First-principles data

When Fe3(H2PO4)(PO4)(OH)5·H2O (space group No. 8) is calculated with r2SCAN+U+rVV10, the net spin moment is 0.00 μ_B/atom.
When MoNiP2 (space group No. 194) is calculated with time-dependent LDA, the TDDFT principal electron energy-loss peak position is 23.1 eV.
When MnFeVO4 (space group No. 74) is calculated with r2SCAN+U, the V/N is 11.0 Å^3/atom.
When RuOF2 (space group No. 12) is calculated with r2SCAN+rVV10, the net spin moment is 0.04 μ_B/atom.
When KSnTaS5 (space group No. 1) is calculated with G0W0@r2SCAN, before the exciton, the calculated QP gap Eg (G₀W₀, no e–h interaction) is 2.60 eV.
We ran DFT-PBEsol on HfVN2 (space group No. 160) and found that its elastic stiffness coefficient c12 is 163.9 GPa, its elastic stiffness coefficient c13 is 135.8 GPa, its elastic stiffness coefficient c33 is 321.4 GPa, its elastic stiffness coefficient c44 is 64.34 GPa, its directionally averaged bare plasma frequency is 3.386 eV and its Drude plasma frequency for light polarized in the basal plane is 3.581 eV.
Experiment gives MoB2 (P6/mmm) a formation enthalpy of -96.2 kJ/mol, or -0.332 eV/atom (hexagonal, 298 K). We ran DFT (r2SCAN) on α-MoB2 and found that its formation enthalpy is -0.27 eV atom⁻¹.
When POBrF2 (space group Pnma) is calculated with r2SCAN+rVV10, the net spin moment is 0.00 μ_B/atom.
We ran DFT (r2SCAN) on CsGaO2 (space group Cmmm) and found that its formation enthalpy is -1.96 eV atom⁻¹.
We ran DFT (r2SCAN) on LaPdP (space group No. 194) and found that its net spin moment is 0.00 μ_B/atom.
We ran SCAN on rock-salt NaBr (space group Fm-3m) (-1.5% biaxial strain in the (110) plane) and found that its directionally averaged hole effective mass (harmonic mean) is 1.054 mₑ, its total energy per atom referenced to zero strain is 1.814 meV per atom and its average of the two in-plane principal stresses (tension taken as positive) is -0.720 GPa.
When rock-salt BaS (space group Fm-3m) (-2.4% biaxial strain in the (110) plane) is calculated with DFT-PBEsol, the longitudinal acoustic velocity (polycrystalline average) is 4.438 km/s, the transverse sound velocity vt of the polycrystalline aggregate is 2.461 km/s and the Debye temperature from elastic constants is 260.0 K.
We ran PET-MAD-S 1.6+D3(BJ) (machine-learned potential) on a sheet of BiIn2SbTe6 (space group Cm) (2 layers) and found that its energy of cleavage is 0.36 J/m^2.
We ran DFT (r2SCAN) on SrPt2Si2 (space group No. 129) and found that its solar absorptance αs (flat surface) is 35 %, its Q_LSP (−ε′/ε″) at 633 nm is 0.72, its reflectivity R(λ = 633 nm) is 63 %, its daylight transmittance at a film thickness of 10 nm is 39 %, its reflectance contrast between polarisations at 633 nm is 16 points and its avg. imaginary dielectric constant from band-to-band transitions (800–2500 nm) is 38.5.
We ran DFT (LDA) on YTl (space group No. 221) (lattice parameters set to MgTl values) and found that its density of states within about 0.2 eV of the Fermi energy is 0.580 states/eV per atom and its average vF is 3.160 10⁵ m/s.
When K2NaMgP (space group P4/nmm) is calculated with r2SCAN+rVV10, the V/N is 35.0 Å^3/atom.
We ran r2SCAN+U on TaVO5 (space group No. 62) and found that its net spin moment is 0.00 μ_B/atom.
When Ta2MoReSe2 (space group No. 99) is calculated with DFT-PBE, the net spin moment is 0.00 μ_B/atom.
When ScOI (space group No. 129) is calculated with r2SCAN+D4, averaged at 300 K, the ⟨mh*⟩ is 0.59 mₑ.
When BaI2 (space group No. 225) is calculated with r2SCANh, the calculated electronic band gap is 4.57 eV.
We ran mBJ on w-AlN (+3% [11-20] uniaxial strain, lateral dimensions fixed) and found that its directionally averaged hole effective mass (harmonic mean) is 0.735 mₑ.
We ran DFT-PBE on TiSiC2 (space group No. 156) (under biaxial strain of -2% in the (0001) plane) (remark: doubtful) and found that its static relative permittivity is 23.2.
When the (112) surface of Ir2B2O (space group I4/mmm) is calculated with DFT-PBE, the work function is 4.71 eV.
When La2ZnPtO6 (space group No. 14) is calculated with DFT (r2SCAN), the net spin moment is 0.00 μ_B/atom.
We ran r2SCAN on BAs (dopant: Be, doping density: 10^18.78/cm³, growth: 900 °C at anion share 0.4) (remark: in holes, at the solubility limit) and found that its log10 of the maximum achievable doping in cm⁻³ is 19.52.
We ran r2SCAN+rVV10 on BaSrHfGeO6 (space group No. 47) and found that its calculated density is 7.48 g cm⁻³, its decomposition energy ΔEd (compound minus competing phases) is 45 meV per atom and its crystal binding energy relative to isolated atoms is 6.31 eV atom⁻¹.
We ran DFT-PBEsol on rock salt MgS (+3% [001] uniaxial strain, lateral dimensions fixed) and found that its mean NN distance is 2.590 Å, its shortest S nearest-neighbour distance is 2.590 Å and its maximum distance from S to its first-shell neighbors is 2.668 Å.
When LaLuBi (space group I4/mmm) is calculated with r2SCAN+rVV10, the V/N is 31.2 Å^3/atom.
We ran DFT-PBEsol on CsCl-type IrAl and found that its Hill-averaged Poisson ratio is 0.324, its longitudinal acoustic velocity (polycrystalline average) is 5.284 km/s, its transverse sound velocity vt of the polycrystalline aggregate is 2.696 km/s and its Debye temperature from elastic constants is 379.2 K.
When In13N3 (space group R3m) is calculated with r2SCAN+rVV10, the calculated density is 7.14 g cm⁻³, the crystal binding energy relative to isolated atoms is 3.06 eV atom⁻¹ and the total DOS at the Fermi energy is 0.26 per eV per atom.
We ran DFT-PBEsol on ScSn3 (space group No. 63) and found that its formation enthalpy is -0.41 eV atom⁻¹.
We ran PET-OMAD-S (machine-learned potential) on ordered Mg0.5Zn0.5Se (space group No. 160) and found that its bulk modulus K is 53 GPa.